Calculated properties

r2SCAN run on Ga4 Pd3 Sr2 Zn1 (P4̄m2) finished: density of states within about 0.4 eV of the Fermi level = 0.481 states/eV per atom
r2SCAN+U run on BaNi(SeO3)2 (C2/c), at 300 K finished: frequency below which heat is carried in 100 nm grains (50%) = 51 cm-1, frequency below which heat is carried in 100 nm grains (90%) = 216 cm-1
r2SCAN run on SrY2Se3 (P-3m1) finished: plasma energy = 3.1 eV, root mean square Fermi speed = 0.51 ×10⁶ m/s, coupling weighted logarithmic mean phonon energy = 12 meV, coupling weighted root mean square phonon energy = 14 meV, lambda times mean square phonon energy = 96 meV², phonon energy below which half of lambda lies = 11 meV
r2SCAN run on Mg1 Y5 Zn6 (Immm) finished: states at the Fermi level per eV per atom of its element (Y 4d) = 1.00, states at the Fermi level per eV per atom of its element (Zn 3d) = 0.013
r2SCAN+rVV10 run on NaAlI₄ (sodium tetraiodoaluminate) (Pnma) finished: rms displacement along one axis at 0 K (Na) = 0.090 Å, rms displacement along one axis at 0 K (Al) = 0.058 Å, rms displacement along one axis at 0 K (I) = 0.054 Å
r2SCAN+rVV10 run on K6MgBr8 (Fm-3m), at 300 K finished: lattice thermal conductivity = 1.0 W/(m K), isotopically pure lattice thermal conductivity = 1.0 W/(m K), lattice thermal conductivity in 100 nm grains = 0.91 W/(m K), lattice thermal diffusivity = 0.91 mm²/s, isochoric heat capacity = 1.13 MJ/(m³ K), heat capacity weighted anharmonic linewidth percent of frequency = 5.5
r2SCAN run on Mg4In5Sn (P4/mmm) finished: plasma frequency = 7.56 eV, rms Fermi velocity = 11.0 ×10⁵ m/s, resistivity times mean free path = 10.4 ×10⁻¹⁶ Ω m², lowest plasma frequency = 6.75 eV, highest plasma frequency = 7.94 eV, resistivity times mean free path along best axis = 9.84 ×10⁻¹⁶ Ω m²
r2SCAN+rVV10 run on Br8 Cd1 Cs3 Rb3 (R3̄m) finished: distance to the next valence band = 0.00 eV
r2SCAN+rVV10 run on amorphous Hf57Al31Si6Ti6 oxide (remark: a learned potential made the glass) finished: Cahill-Pohl minimum thermal conductivity at 300 K = 1.0 W/(m K), Cahill-Pohl minimum thermal conductivity at high temperature = 1.2 W/(m K), longitudinal speed of sound = 5.29 km/s, transverse speed of sound = 2.85 km/s
r2SCAN run on Fe10 Ni7 O24 (P1̄) finished: shear modulus = 60 GPa, Young's modulus = 163 GPa
PBE0 run on KLiZnO2 (C2/m), Cd substituting for Zn, 1 in 6 finished: theoretical widest gap near the Fermi level = 4.396 eV, theoretical gap between filled and empty levels = 4.396 eV
PBEsol run on Cd5HgSTe5 (P3m1) (remark: doubtful: the gap is so narrow that the bands may be crossed or inverted) finished: theoretical band gap = 0.05 eV
r2SCAN run on Ag4 Mg1 Sr1 Zn2 (R3̄m) finished: width of hyperbolic range = 0.00 eV, mean interband ε2 from 800 to 2500 nm = 25
HSE12 run on In1 Nb1 O3 (R3m) finished: lowest optical phonon at the zone centre (negative if imaginary) = 90.39 cm⁻¹
r2SCAN with HSE06 band edges run on Fe3Al2Si3 (P-1), interstitial H (remark: further charges may be stable) finished: zero phonon line (electron capture at charge +1) = 0.55 eV, relaxation energy (electron capture at charge +1) = 0.09 eV, emission peak if radiative (electron capture at charge +1) = 0.46 eV, emission width at 300 K (electron capture at charge +1) = 0.16 eV
HSE06 run on Sr4Bi2O9 (P21/c), O vacancy, site 4e at 0.09 0.21 0.55 (remark: further charges may be stable) finished: transition level above valence band (+2/0) = 1.66 eV, transition level below conduction band (+2/0) = 0.70 eV
AMSET, without screening, in r2SCAN with spin-orbit coupling run on Ca1 Pb3 Te4 (Cmmm), temperature: 600, carriers: holes, doping: 19 finished: mobility of holes at 600 K by AMSET = 38 cm²/(V s), Seebeck coefficient with 10¹⁹ holes per cm³ at 600 K by AMSET = 276 μV/K, peak power factor with holes at 600 K by AMSET = 9.8 μW/(cm K²)
r2SCAN run on Cd1 Pr1 (Pm3̄m) finished: permittivity at 633 nm (ε1) = -2.6, permittivity at 633 nm (ε2) = 18
r2SCAN+rVV10 shifted to the HSE06 gap run on Pb2 S3 Sr1 (Immm) finished: refractive index at long wavelengths = 2.98, electronic permittivity = 8.87, refractive index at 589 nm = 3.56, birefringence at long wavelengths = 0.244, birefringence at 589 nm = 0.715, onset of direct absorption at 1 per μm = 2.15 eV
LMBJ run on Cu2 Hf1 Mn1 S4 (I4̄2m) finished: largest spin moment on one atom = 4.226 μB
r2SCAN run on Mg1 Nb1 O6 Pt1 (P4₂nm) finished: states at the Fermi level per eV per atom of its element (Pt 5d) = 0.77, states at the Fermi level per eV per atom of its element (Nb 4d) = 0.073, states at the Fermi level per eV per atom of its element (O 2p) = 0.26
PBEsol run on Mg4 Rb1 Sr1 (F4̄3m), keeping the BaSrMg₄ lattice (remark: doubtful) finished: density of states within about 0.2 eV of the Fermi level = 0.802 states/eV per atom
HSE06+D3 run on NbOCl₂ (niobium oxide dichloride) (C2/m) finished: density = 3.652 g/cm³, mean distance to the nearest neighbour = 2.187 Å, lattice constant a = 13.30 Å, lattice constant b = 3.812 Å, lattice constant c = 6.687 Å, β of the conventional cell = 105.4 °
r2SCAN run on Ni1 Zn8 (I4/mmm) finished: colour CIELAB (L*) = 87, colour CIELAB (a*) = 0.00, colour CIELAB (b*) = 6, colour CIELAB (C*) = 6